Computed values

1. Sr₂PtO₃ [Immm, no. 71]: r2SCAN with spin–orbit coupling (remark: The undoped crystal's own electrons and holes change the coefficient by 10 μV/K or more up to 10¹⁹ per cm³ at 600 K and up to 10²⁰ at 900 K, and the second set's often at heavier doping and lower temperature too. Those values, of which some even have their sign reversed, hang on the gap, and on giving electrons and holes the same relaxation time. r2SCAN usually makes a gap too narrow. HSE06 gives these bands a gap of 1.98 eV) undoped Seebeck coefficient (a, 600 K) -353 μV/K, undoped Seebeck coefficient (a, 900 K) -315 μV/K, undoped Seebeck coefficient (b, 600 K) -346 μV/K, undoped Seebeck coefficient (b, 900 K) -252 μV/K, undoped Seebeck coefficient (c, 600 K) -198 μV/K, undoped Seebeck coefficient (c, 900 K) -32 μV/K
2. TlTmSe₂ [R-3m, no. 166]: r2SCAN with spin–orbit coupling undoped Seebeck coefficient (900 K) 336 μV/K
3. Y4C7 [P21/c]: HSE06 with spin–orbit coupling undoped Seebeck coefficient (300 K) -140 μV/K, undoped Seebeck coefficient (600 K) -72 μV/K, undoped Seebeck coefficient (900 K) -60 μV/K
4. KHgSb [P63/mmc]: r2SCAN with spin–orbit coupling (remark: The undoped crystal's own electrons and holes change the coefficient by 10 μV/K or more up to 10¹⁸ per cm³ at 300 K, up to 10²⁰ at 600 K and up to 10²⁰ at 900 K, and the second set's often at heavier doping and lower temperature too. Those values, of which some even have their sign reversed, hang on the gap, and on giving electrons and holes the same relaxation time. r2SCAN usually makes a gap too narrow. HSE06 gives these bands a gap of 0.29 eV) undoped Seebeck coefficient (a, 300 K) -164 μV/K, undoped Seebeck coefficient (a, 600 K) -118 μV/K, undoped Seebeck coefficient (a, 900 K) -104 μV/K, undoped Seebeck coefficient (c, 300 K) 13 μV/K
5. ordered Hg₀.₂₅Cd₀.₇₅Te [I-42m, no. 121]: r2SCAN with spin–orbit coupling (remark: The undoped crystal's own electrons and holes change the coefficient by 10 μV/K or more up to 10¹⁸ per cm³ at 600 K and up to 10¹⁹ at 900 K, and the second set's often at heavier doping and lower temperature too. Those values hang on the gap, and on giving electrons and holes the same relaxation time. r2SCAN usually makes a gap too narrow. HSE06 gives these bands a gap of 0.87 eV) undoped Seebeck coefficient (300 K) -679 μV/K, undoped Seebeck coefficient (600 K) -324 μV/K, undoped Seebeck coefficient (900 K) -211 μV/K
6. Pb₂Te₃ [C2/c, no. 15]: r2SCAN with spin–orbit coupling (remark: The undoped crystal's own electrons and holes change the coefficient by 10 μV/K or more up to 10¹⁸ per cm³ at 300 K, up to 10¹⁹ at 600 K and up to 10²⁰ at 900 K, and the second set's often at heavier doping and lower temperature too. Those values hang on the gap, and on giving electrons and holes the same relaxation time. r2SCAN usually makes a gap too narrow. HSE06 gives these bands a gap of 0.42 eV) undoped Seebeck coefficient (third, 300 K) -304 μV/K, undoped Seebeck coefficient (third, 600 K) -127 μV/K, undoped Seebeck coefficient (third, 900 K) -58 μV/K
7. CoSc₇Cl₁₂ [R-3, no. 148]: HSE06 with spin–orbit coupling (remark: The electrons are so heavy that they may hop rather than move in bands, which the calculation assumes) undoped Seebeck coefficient (600 K) 458 μV/K, undoped Seebeck coefficient (900 K) 327 μV/K
8. ZrCoP [Pnma]: r2SCAN with spin–orbit coupling (remark: The undoped crystal's own electrons and holes change the coefficient by 10 μV/K or more up to 10²¹ per cm³ at 300 K, up to 10²¹ at 600 K and up to 10²¹ at 900 K, and the second set's often at heavier doping and lower temperature too. Those values, of which some even have their sign reversed, hang on the overlap, and on giving electrons and holes the same relaxation time. r2SCAN can close a real gap. HSE06 gives these bands no gap) undoped Seebeck coefficient (300 K) -18 μV/K, undoped Seebeck coefficient (600 K) -24 μV/K, undoped Seebeck coefficient (900 K) -29 μV/K
9. ScAl₃C₃ [P6₃/mmc, no. 194]: r2SCAN with spin–orbit coupling (remark: The undoped crystal's own electrons and holes change the coefficient by 10 μV/K or more up to 10¹⁹ per cm³ at 600 K and up to 10²⁰ at 900 K, and the second set's often at heavier doping and lower temperature too. Those values, of which some even have their sign reversed, hang on the gap, and on giving electrons and holes the same relaxation time. r2SCAN usually makes a gap too narrow. HSE06 gives these bands a gap of 0.74 eV) undoped Seebeck coefficient (600 K) -41 μV/K
10. 2H-AgGaO₂: r2SCAN with spin–orbit coupling (remark: The undoped crystal's own electrons and holes change the coefficient by 10 μV/K or more up to 10¹⁸ per cm³ at 900 K, and the second set's often at heavier doping and lower temperature too. Those values hang on the gap, and on giving electrons and holes the same relaxation time. r2SCAN usually makes a gap too narrow. HSE06 gives these bands a gap of 2.05 eV) undoped Seebeck coefficient (a, 900 K) -240 μV/K, undoped Seebeck coefficient (c, 900 K) -465 μV/K
11. AgVF6 [C2/m]: r2SCAN with spin–orbit coupling (remark: The undoped crystal's own electrons and holes change the coefficient by 10 μV/K or more up to 10¹⁹ per cm³ at 900 K, and the second set's often at heavier doping and lower temperature too. Those values hang on the gap, and on giving electrons and holes the same relaxation time. r2SCAN usually makes a gap too narrow. HSE06 gives these bands a gap of 2.10 eV) undoped Seebeck coefficient (600 K) 724 μV/K, undoped Seebeck coefficient (900 K) 526 μV/K
12. MgNi₃B₂ [P6₄22, no. 181]: r2SCAN with spin–orbit coupling (remark: The undoped crystal's own electrons and holes change the coefficient by 10 μV/K or more up to 10²¹ per cm³ at 300 K, up to 10²¹ at 600 K and up to 10²¹ at 900 K, and the second set's often at heavier doping and lower temperature too. Those values hang on the overlap, and on giving electrons and holes the same relaxation time. r2SCAN can close a real gap) undoped Seebeck coefficient (a, 300 K) 31 μV/K, undoped Seebeck coefficient (a, 600 K) 28 μV/K, undoped Seebeck coefficient (a, 900 K) 9 μV/K, undoped Seebeck coefficient (c, 300 K) 25 μV/K, undoped Seebeck coefficient (c, 600 K) 43 μV/K, undoped Seebeck coefficient (c, 900 K) 50 μV/K
13. InAl₂As₃ [Cc, no. 9]: r2SCAN with spin–orbit coupling undoped Seebeck coefficient (best conducting, 900 K) -346 μV/K, undoped Seebeck coefficient (second, 900 K) -471 μV/K, undoped Seebeck coefficient (third, 900 K) -241 μV/K
14. Ga₂Te₃ [Cc, no. 9]: r2SCAN with spin–orbit coupling (remark: The undoped crystal's own electrons and holes change the coefficient by 10 μV/K or more up to 10¹⁸ per cm³ at 900 K, and the second set's often at heavier doping and lower temperature too. Those values hang on the gap, and on giving electrons and holes the same relaxation time. r2SCAN usually makes a gap too narrow. HSE06 gives these bands a gap of 1.15 eV) undoped Seebeck coefficient (best conducting, 600 K) 91 μV/K, undoped Seebeck coefficient (best conducting, 900 K) -1 μV/K, undoped Seebeck coefficient (second, 600 K) -507 μV/K, undoped Seebeck coefficient (second, 900 K) -346 μV/K, undoped Seebeck coefficient (third, 600 K) 31 μV/K, undoped Seebeck coefficient (third, 900 K) -34 μV/K
15. inverse spinel Zn₂SnO₄ [Imma, no. 74]: r2SCAN with spin–orbit coupling undoped Seebeck coefficient (a, 900 K) -434 μV/K, undoped Seebeck coefficient (b, 900 K) -878 μV/K, undoped Seebeck coefficient (c, 900 K) -887 μV/K
16. PdSe2O5 [C2/c]: r2SCAN with spin–orbit coupling (remark: The undoped crystal's own electrons and holes change the coefficient by 10 μV/K or more up to 10¹⁸ per cm³ at 900 K, and the second set's often at heavier doping and lower temperature too. Those values hang on the gap, and on giving electrons and holes the same relaxation time. r2SCAN usually makes a gap too narrow. HSE06 gives these bands a gap of 2.84 eV) undoped Seebeck coefficient (best conducting, 600 K) 249 μV/K, undoped Seebeck coefficient (best conducting, 900 K) 134 μV/K, undoped Seebeck coefficient (second, 600 K) -981 μV/K, undoped Seebeck coefficient (second, 900 K) -696 μV/K, undoped Seebeck coefficient (third, 600 K) -748 μV/K, undoped Seebeck coefficient (third, 900 K) -622 μV/K
17. HfTi₂Ni₂Pd₂As₄ [Pm, no. 6]: HSE06 with spin–orbit coupling undoped Seebeck coefficient (300 K) -14 μV/K, undoped Seebeck coefficient (600 K) -10 μV/K, undoped Seebeck coefficient (900 K) -2 μV/K
18. RbSb₂ [C2/m, no. 12]: r2SCAN with spin–orbit coupling (remark: The undoped crystal's own electrons and holes change the coefficient by 10 μV/K or more up to 10¹⁸ per cm³ at 600 K and up to 10¹⁹ at 900 K, and the second set's often at heavier doping and lower temperature too. Those values, of which some even have their sign reversed, hang on the gap, and on giving electrons and holes the same relaxation time. r2SCAN usually makes a gap too narrow. HSE06 gives these bands a gap of 0.83 eV) undoped Seebeck coefficient (third, 300 K) 155 μV/K, undoped Seebeck coefficient (third, 600 K) 50 μV/K, undoped Seebeck coefficient (third, 900 K) 37 μV/K
19. Nb(S₂)(P₂S₆) [Cmce, no. 64]: r2SCAN with spin–orbit coupling (remark: The undoped crystal's own electrons and holes change the coefficient by 10 μV/K or more up to 10¹⁸ per cm³ at 900 K, and the second set's often at heavier doping and lower temperature too. Those values hang on the gap, and on giving electrons and holes the same relaxation time. r2SCAN usually makes a gap too narrow. HSE06 gives these bands a gap of 2.25 eV; The holes are so heavy that they may hop rather than move in bands, which the calculation assumes) undoped Seebeck coefficient (b, 900 K) -891 μV/K, undoped Seebeck coefficient (c, 900 K) -900 μV/K
20. Y2Ag2Te3Se [Cm]: r2SCAN with spin–orbit coupling (remark: The undoped crystal's own electrons and holes change the coefficient by 10 μV/K or more up to 10¹⁸ per cm³ at 900 K, and the second set's often at heavier doping and lower temperature too. Those values hang on the gap, and on giving electrons and holes the same relaxation time. r2SCAN usually makes a gap too narrow. HSE06 gives these bands a gap of 1.23 eV) undoped Seebeck coefficient (best conducting, 600 K) -126 μV/K, undoped Seebeck coefficient (best conducting, 900 K) -140 μV/K, undoped Seebeck coefficient (second, 600 K) 164 μV/K, undoped Seebeck coefficient (second, 900 K) 111 μV/K, undoped Seebeck coefficient (third, 600 K) 625 μV/K, undoped Seebeck coefficient (third, 900 K) 430 μV/K
21. MgSnAsP [Cc, no. 9]: HSE06 with spin–orbit coupling undoped Seebeck coefficient (900 K) -566 μV/K
22. ZnInAsTe [R3m, no. 160]: HSE06 with spin–orbit coupling undoped Seebeck coefficient (600 K) -491 μV/K, undoped Seebeck coefficient (900 K) -319 μV/K
23. ordered SnSe₀.₂₅S₀.₇₅ [Pm, no. 6]: HSE06 with spin–orbit coupling undoped Seebeck coefficient (best conducting, 600 K) -27 μV/K, undoped Seebeck coefficient (best conducting, 900 K) 41 μV/K, undoped Seebeck coefficient (second, 600 K) -381 μV/K, undoped Seebeck coefficient (second, 900 K) -281 μV/K, undoped Seebeck coefficient (third, 600 K) -964 μV/K, undoped Seebeck coefficient (third, 900 K) -735 μV/K
24. monoclinic Cu2SiS3 [Cc]: HSE06 with spin–orbit coupling undoped Seebeck coefficient (best conducting, 900 K) -506 μV/K, undoped Seebeck coefficient (second, 900 K) 636 μV/K, undoped Seebeck coefficient (third, 900 K) -60 μV/K